Calculations on Sn₂Pd₄CaBa [P6̄m2] with r²SCAN yield an interband imaginary permittivity ε″ at 3 eV of 6.2 and an interband imaginary permittivity ε″ at 5 eV of 6.2.

Calculations on SnPr₃ [Pm3̄m] with r²SCAN yield an interband imaginary permittivity ε″ at 0.5 eV of 45, an interband imaginary permittivity ε″ at 0.75 eV of 39, an interband imaginary permittivity ε″ at 1 eV of 39, an interband imaginary permittivity ε″ at 1.25 eV of 45, an interband imaginary permittivity ε″ at 1.5 eV of 36 and an interband imaginary permittivity ε″ at 2 eV of 17.

Calculations on Mn2VGe [Fm-3m] with r²SCAN yield an interband imaginary permittivity ε″ at 0.5 eV of 19, an interband imaginary permittivity ε″ at 0.75 eV of 17, an interband imaginary permittivity ε″ at 1 eV of 16, an interband imaginary permittivity ε″ at 1.25 eV of 17, an interband imaginary permittivity ε″ at 1.5 eV of 23 and an interband imaginary permittivity ε″ at 2 eV of 27.

With r²SCAN, we obtain for Cu₂SrP₂ [P4/nmm] an interband imaginary permittivity ε″ at 0.5 eV of 42, an interband imaginary permittivity ε″ at 0.75 eV of 23, an interband imaginary permittivity ε″ at 1 eV of 15, an interband imaginary permittivity ε″ at 1.25 eV of 6.4, an interband imaginary permittivity ε″ at 1.5 eV of 4.8 and an interband imaginary permittivity ε″ at 2 eV of 3.8.

Calculations on Ba₂SbS₃ [Immm] with r²SCAN+rVV10 yield an interband imaginary permittivity ε″ at 3 eV of 2.5 and an interband imaginary permittivity ε″ at 5 eV of 6.9.

Calculations on TiZrCa₂As₄ [P2/m] with r²SCAN yield an interband imaginary permittivity ε″ at 0.5 eV of 3.0, an interband imaginary permittivity ε″ at 0.75 eV of 9.3, an interband imaginary permittivity ε″ at 1 eV of 22, an interband imaginary permittivity ε″ at 1.25 eV of 22, an interband imaginary permittivity ε″ at 1.5 eV of 18 and an interband imaginary permittivity ε″ at 2 eV of 8.7.

Calculations on GaRhFeTa [F4̄3m] with r²SCAN yield an interband imaginary permittivity ε″ at 3 eV of 23 and an interband imaginary permittivity ε″ at 5 eV of 13.

With r²SCAN, we obtain for Al₂MgBaSi [Imm2] an interband imaginary permittivity ε″ at 3 eV of 19 and an interband imaginary permittivity ε″ at 5 eV of 4.7.

With r²SCAN, we obtain for Ru₅ZrSc₂Si₂ [P4/mbm] an interband imaginary permittivity ε″ at 0.5 eV of 34, an interband imaginary permittivity ε″ at 0.75 eV of 24, an interband imaginary permittivity ε″ at 1 eV of 17, an interband imaginary permittivity ε″ at 1.25 eV of 13, an interband imaginary permittivity ε″ at 1.5 eV of 13 and an interband imaginary permittivity ε″ at 2 eV of 18.

With r²SCAN, we obtain for CuRhSe4 [C2/m] an interband imaginary permittivity ε″ at 0.5 eV of 23, an interband imaginary permittivity ε″ at 0.75 eV of 44, an interband imaginary permittivity ε″ at 1 eV of 43, an interband imaginary permittivity ε″ at 1.25 eV of 43, an interband imaginary permittivity ε″ at 1.5 eV of 33 and an interband imaginary permittivity ε″ at 2 eV of 24.

Calculations on Sn₂In₂Ba [I4/mmm] with r²SCAN yield an interband imaginary permittivity ε″ at 3 eV of 15 and an interband imaginary permittivity ε″ at 5 eV of 4.3.

Calculations on Sn₆Pd₄Sr [I4̄2m] with r²SCAN yield an interband imaginary permittivity ε″ at 3 eV of 11 and an interband imaginary permittivity ε″ at 5 eV of 6.1.

With r²SCAN+rVV10, we obtain for Sb16S3 [R-3m] an interband imaginary permittivity ε″ at 0.5 eV of 47, an interband imaginary permittivity ε″ at 0.75 eV of 34, an interband imaginary permittivity ε″ at 1 eV of 34, an interband imaginary permittivity ε″ at 1.25 eV of 41, an interband imaginary permittivity ε″ at 1.5 eV of 43 and an interband imaginary permittivity ε″ at 2 eV of 38.

With r²SCAN, we obtain for Nb14MoIr [P4/mmm] an interband imaginary permittivity ε″ at 3 eV of 18 and an interband imaginary permittivity ε″ at 5 eV of 18.

Calculations on BiCuSr [P6₃/mmc] with r²SCAN+rVV10 yield an interband imaginary permittivity ε″ at 0.5 eV of 3.2, an interband imaginary permittivity ε″ at 0.75 eV of 3.7, an interband imaginary permittivity ε″ at 1 eV of 4.8, an interband imaginary permittivity ε″ at 1.25 eV of 6.5, an interband imaginary permittivity ε″ at 1.5 eV of 5.8 and an interband imaginary permittivity ε″ at 2 eV of 29.

With r²SCAN, we obtain for Ga₃La₂Si [P6̄m2] an interband imaginary permittivity ε″ at 0.5 eV of 3.8, an interband imaginary permittivity ε″ at 0.75 eV of 5.6, an interband imaginary permittivity ε″ at 1 eV of 17, an interband imaginary permittivity ε″ at 1.25 eV of 24, an interband imaginary permittivity ε″ at 1.5 eV of 29 and an interband imaginary permittivity ε″ at 2 eV of 19.

Calculations on Hf2Zn [I4/mmm] with r²SCAN yield an interband imaginary permittivity ε″ at 3 eV of 19 and an interband imaginary permittivity ε″ at 5 eV of 8.8.

Calculations on Ag₃Ca [Pmmn] with r²SCAN yield an interband imaginary permittivity ε″ at 0.5 eV of 76, an interband imaginary permittivity ε″ at 0.75 eV of 41, an interband imaginary permittivity ε″ at 1 eV of 35, an interband imaginary permittivity ε″ at 1.25 eV of 20, an interband imaginary permittivity ε″ at 1.5 eV of 13 and an interband imaginary permittivity ε″ at 2 eV of 5.1.

With r²SCAN, we obtain for Pd8SbP2 [C2/m] an interband imaginary permittivity ε″ at 3 eV of 11 and an interband imaginary permittivity ε″ at 5 eV of 6.8.

Calculations on Sn₆Ru₄Ca [I4̄2m] with r²SCAN yield an interband imaginary permittivity ε″ at 3 eV of 18 and an interband imaginary permittivity ε″ at 5 eV of 11.

With r²SCAN, we obtain for Pt₃Se₄ [Fd3̄m] an interband imaginary permittivity ε″ at 0.5 eV of 19, an interband imaginary permittivity ε″ at 0.75 eV of 13, an interband imaginary permittivity ε″ at 1 eV of 31, an interband imaginary permittivity ε″ at 1.25 eV of 31, an interband imaginary permittivity ε″ at 1.5 eV of 26 and an interband imaginary permittivity ε″ at 2 eV of 21.

With r²SCAN, we obtain for PtRhRuTi [Pmmm] an interband imaginary permittivity ε″ at 0.5 eV of 49, an interband imaginary permittivity ε″ at 0.75 eV of 27, an interband imaginary permittivity ε″ at 1 eV of 30, an interband imaginary permittivity ε″ at 1.25 eV of 40, an interband imaginary permittivity ε″ at 1.5 eV of 39 and an interband imaginary permittivity ε″ at 2 eV of 47.

With r²SCAN, we obtain for NiNb₄P [P4/mcc] an interband imaginary permittivity ε″ at 0.5 eV of 84, an interband imaginary permittivity ε″ at 0.75 eV of 52, an interband imaginary permittivity ε″ at 1 eV of 49, an interband imaginary permittivity ε″ at 1.25 eV of 43, an interband imaginary permittivity ε″ at 1.5 eV of 45 and an interband imaginary permittivity ε″ at 2 eV of 32.

With r²SCAN+rVV10, we obtain for PtTe₂ [Cmcm] an interband imaginary permittivity ε″ at 0.5 eV of 15, an interband imaginary permittivity ε″ at 0.75 eV of 22, an interband imaginary permittivity ε″ at 1 eV of 29, an interband imaginary permittivity ε″ at 1.25 eV of 34, an interband imaginary permittivity ε″ at 1.5 eV of 33 and an interband imaginary permittivity ε″ at 2 eV of 21.